First-principles data

We ran N12 on tetragonal CdSc<sub>2</sub>Zr (P4/mmm, tetragonal) and found that its unit-cell volume is 88.99 Å³ and its number of atoms in the cell is 4. When monoclinic Hg<sub>2</sub>CdSe<sub>3</sub> (Cc, monoclinic) is calculated with r2SCAN, the volume of the conventional unit cell is 702.5 Å³ and the number of formula units Z is 4. When cubic Sr(NO<sub>3</sub>)<sub>2</sub> (Pa-3, cubic) is calculated with HSE06, the volume of the unit cell (36 atoms) is 483.8 Å³ and the volume per atom is 13.44 Å³. We ran r²SCAN+rVV10 on CdI2-type HfS<sub>2</sub> and found that its unit-cell volume is 67.09 Å³, its number of atoms in the cell is 3 and its volume per atom is 22.36 Å³. When tetragonal HfZr<sub>4</sub>C<sub>4</sub>As (I4/mmm, tetragonal) is calculated with r2SCAN, the conventional cell volume is 289.5 Å³, the number of atoms in the cell is 20 and the volume per atom is 14.48 Å³. When trigonal Ge<sub>2</sub>SSe<sub>2</sub>Te (P3m1, trigonal) is calculated with rev-vdW-DF2, the conventional cell volume is 144.4 Å³, the number of atoms in the cell is 6 and the volume per atom is 24.07 Å³. We ran PBEsol on tetragonal Sr<sub>2</sub>MgPd<sub>4</sub>Sb<sub>3</sub> (P-4m2, tetragonal) and found that its unit cell volume is 222.5 Å³ and its number of formula units Z is 1. When orthorhombic Re<sub>2</sub>P (Pnma, orthorhombic) is calculated with revPBE, the cell volume (12 atoms) is 167.6 Å³. We ran PBEsol on TiCo2Al2 (R3m) and found that its cell volume (hexagonal axes, 15 atoms) is 195.0 Å³. When SnTe3 (P4/nmm) is calculated with PET-OMAD-S (machine-learned potential), the unit-cell volume is 247.4 Å³ and the number of formula units Z is 2. When tetragonal Cd<sub>2</sub>HgS<sub>2</sub>Te (I-4m2, tetragonal) is calculated with Stillinger-Weber (force field), the unit cell volume is 332.3 Å³ and the number of formula units Z is 2. We ran PET-OMat-S (machine-learned potential) on orthorhombic InLiTe (Pnma, orthorhombic) and found that its cell volume is 334.6 Å³ and its number of formula units Z is 4. When triclinic C<sub>52</sub>H<sub>32</sub>N<sub>6</sub> (P-1, triclinic) is calculated with vdW-DF3-opt1 (remark: doubtful: the cell isn't fully relaxed), the unit cell volume is 885.2 Å³ and the number of formula units Z is 1. We ran r²SCAN+rVV10 on monoclinic Ba<sub>2</sub>Cd<sub>2</sub>As<sub>3</sub> (C2/m, monoclinic) and found that its volume of the unit cell (28 atoms) is 802.2 Å³ and its volume per atom is 28.65 Å³. We ran PBE on trigonal AuCuIn<sub>2</sub> (P-3m1, trigonal) and found that its unit-cell volume (4 atoms) is 84.94 Å³. When orthorhombic BiSbS<sub>2</sub>I<sub>2</sub> (Pmc2<sub>1</sub>, orthorhombic) is calculated with PET-OMat-S+D3(BJ) (machine-learned potential), the volume of the unit cell is 352.6 Å³ and the number of atoms in the cell is 12. When rhombohedral Ba<sub>2</sub>EuB<sub>6</sub>O<sub>12</sub> (R-3, rhombohedral) is calculated with r2SCAN, the volume of the unit cell (hexagonal axes) is 832.2 Å³, the number of atoms in the cell is 63 and the volume per atom is 13.21 Å³. When TiFeCo3Au (R3m) is calculated with EAM (force field), the unit cell volume (hexagonal axes) is 237.5 Å³ and the number of atoms in the cell is 18. We ran r2SCAN on orthorhombic MgHfAg<sub>4</sub> (Cmmm, orthorhombic) and found that its volume of the unit cell is 215.5 Å³, its number of atoms in the cell is 12 and its volume per atom is 17.96 Å³. We ran PBEsol on tetragonal ScPd<sub>5</sub>Sb (P4/mmm, tetragonal) and found that its unit cell volume is 117.2 Å³ and its number of atoms in the cell is 7. When cubic In<sub>4</sub>As<sub>3</sub>P (P-43m, cubic) is calculated with LDA, the unit cell volume is 216.1 Å³ and the number of atoms in the cell is 8. When hexagonal ScNbN<sub>2</sub> (P-6m2, hexagonal) is calculated with PET-OMAD-S (machine-learned potential), the unit cell volume is 171.2 Å³, the number of formula units Z is 4 and the volume per atom is 10.70 Å³. We ran r²SCAN+rVV10 on monoclinic W<sub>2</sub>Mo<sub>3</sub>S<sub>5</sub>Se<sub>5</sub> (Cm, monoclinic) and found that its unit cell volume is 582.5 Å³ and its number of formula units Z is 2. When hexagonal ZnSe (P6<sub>3</sub>/mmc, hexagonal) is calculated with LDA, the volume of the conventional unit cell (4 atoms) is 72.08 Å³.